Calculated properties

At the r2SCAN+rVV10 with HSE06 band edges level, a hexagonal Nb3Te4(10-10) contact on TiO2(101) [I41/amd] (remark: this method failed a lab check: a barrier's change between two metals on one substrate) shows a Schottky barrier height for electrons of 0.178 eV and a Schottky barrier height for holes of 3.41 eV. At the r2SCAN+rVV10 with HSE06 band edges level, a tetragonal Mo2B(001) contact on cubic GaP(110), fit 2 (remark: this method failed a lab check: a barrier's change between two metals on one substrate) shows a Schottky barrier height for electrons of 1.25 eV and a Schottky barrier height for holes of 0.966 eV. At the r2SCAN+rVV10 with HSE06 band edges level, a monoclinic MoTe2(001) contact on trigonal TiS2(0001) (remark: this method failed a lab check: a barrier's change between two metals on one substrate) shows a Schottky barrier height for electrons of 0.31 eV and a Schottky barrier height for holes of 0.30 eV. At the r2SCAN with HSE06 band edges level, Cr deposited on AlGaAs2(001) (remark: this method failed a lab check: a barrier's change between two contacts on one III–V crystal; this method failed a lab check: a barrier's change between two nitrides or other such compounds on Si or Ge) shows a Schottky barrier height for electrons of 0.93 eV and a Schottky barrier height for holes of 0.81 eV. At the r2SCAN with HSE06 band edges level, Pt5Ga3 on In2AsP(001) (remark: this method failed its lab check) shows a Schottky barrier height for electrons of 0.03 eV and a Schottky barrier height for holes of 0.72 eV. At the r2SCAN with HSE06 band edges level, YRh2 deposited on ZnO(10-10) (remark: this method failed its lab check) shows a Schottky barrier height for electrons of -0.19 eV and a Schottky barrier height for holes of 2.69 eV. At the r2SCAN+rVV10 with HSE06 band edges level, I4/mmm ZrAl3(001) on Fm-3m CdF2(111) (remark: this method failed a lab check: a barrier's change between two metals on one substrate) shows a Schottky barrier height for electrons of 0.0516 eV and a Schottky barrier height for holes of 5.17 eV. At the r2SCAN+rVV10 with HSE06 band edges level, Fm-3m ThN(100) on Fm-3m CaO(100), fit 2 (remark: this method failed a lab check: a barrier's change between two metals on one substrate) shows a Schottky barrier height for electrons of 0.999 eV and a Schottky barrier height for holes of 4.31 eV. At the r2SCAN+rVV10 with HSE06 band edges level, monolayer GaS on W(110) (remark: this method failed a lab check: a barrier's change between two contacts, against spectra) shows a Schottky barrier height for electrons of 0.727 eV and a Schottky barrier height for holes of 2.55 eV. At the r2SCAN with hybrid band edges level, the GaN–Hf0.9Ta0.1O1.49N0.37 interface (remark: a learned potential made the glass; this method failed a lab check: barrier for electrons) shows an electron barrier height of 0.995 eV. According to r2SCAN+rVV10 with HSE06 band edges, a TaN(10-10) [P-6m2] contact on trigonal Nd2O2Se(0001) (remark: this method failed a lab check: a barrier's change between two metals on one substrate; 4f levels left out) has a Schottky barrier height for electrons of 1.32 eV and a Schottky barrier height for holes of 1.67 eV. At the r2SCAN+rVV10 with HSE06 band edges level, an orthorhombic Cu3Al(100) contact on orthorhombic GdGaO3(110) (remark: this method failed a lab check: a barrier's change between two metals on one substrate; 4f levels left out) shows a Schottky barrier height for electrons of 2.13 eV and a Schottky barrier height for holes of 3.69 eV. At the r2SCAN with HSE06 band edges level, V2H deposited on diamond(001) (remark: this method failed its lab check) shows a Schottky barrier height for electrons of 3.65 eV and a Schottky barrier height for holes of 1.65 eV. According to r2SCAN+rVV10 with HSE06 band edges, a W(110) [Im-3m] contact on orthorhombic GdAlO3(100) (remark: this method failed a lab check: a barrier's change between two metals on one substrate; 4f levels left out) has a Schottky barrier height for electrons of 2.77 eV and a Schottky barrier height for holes of 4.07 eV. According to r2SCAN with hybrid band edges, the SiGe3–Hf0.7Nb0.3O1.56N0.39 interface (remark: a learned potential made the glass; this method failed its lab check) has an electron barrier height of 0.993 eV and a hole barrier height of 2.296 eV. According to r2SCAN+rVV10 with HSE06 band edges, single-layer ZrS2 on a Pd(110) electrode (remark: this method failed a lab check: a barrier's change between two contacts, against spectra) has a Schottky barrier height for electrons of 0.606 eV and a Schottky barrier height for holes of 1.38 eV. According to r2SCAN with hybrid band edges, the GaP–Sn0.6Zr0.4O2 interface (remark: a learned potential made the glass; this method failed its lab check) has an electron barrier height of -0.644 eV and a hole barrier height of 2.68 eV. According to r2SCAN+rVV10 with HSE06 band edges, a hexagonal Ti(0001) contact on orthorhombic ScAlN2(100) [wurtzite (11-20)] (remark: this method failed a lab check: a barrier's change between two metals on one substrate) has a Schottky barrier height for electrons of 1.24 eV and a Schottky barrier height for holes of 2.97 eV. At the r2SCAN with HSE06 band edges level, ZrNi2Si2 deposited on In2AsP(001) (remark: this method failed its lab check) shows a Schottky barrier height for electrons of 0.10 eV and a Schottky barrier height for holes of 0.65 eV. At the r2SCAN+rVV10 with HSE06 band edges level, a cubic Al(111) contact on GaSe(0001) [P63/mmc] (remark: this method failed a lab check: a barrier's change between two metals on one substrate) shows a Schottky barrier height for electrons of 0.541 eV and a Schottky barrier height for holes of 1.25 eV. Experiment gives Al on GaSe a Schottky barrier for holes of 1 eV (single crystal, p-type, approximate value, reverse current of Au-GaSe-Al thin-flake structure, thermionic current vs temperature). According to r2SCAN with HSE06 band edges, NiSb2 deposited on Ge(001) (remark: this method failed its lab check) has a Schottky barrier height for electrons of 0.68 eV and a Schottky barrier height for holes of -0.03 eV. At the r2SCAN+rVV10 with HSE06 band edges level, a cubic Ag(100) contact on cubic PtP2(100) (remark: this method failed a lab check: a barrier's change between two metals on one substrate) shows a Schottky barrier height for electrons of 1.07 eV and a Schottky barrier height for holes of 0.689 eV. According to r2SCAN with HSE06 band edges, PdAs2 on β-Ga2O3(100) (remark: this method failed its lab check) has a Schottky barrier height for electrons of 1.06 eV and a Schottky barrier height for holes of 3.12 eV. According to r2SCAN+rVV10 with HSE06 band edges, a cubic TmAu(100) contact on monoclinic HfZrO4(001) [ferroelectric hafnia (100)] (remark: this method failed a lab check: a barrier's change between two metals on one substrate; 4f levels left out) has a Schottky barrier height for electrons of 1.10 eV and a Schottky barrier height for holes of 4.62 eV.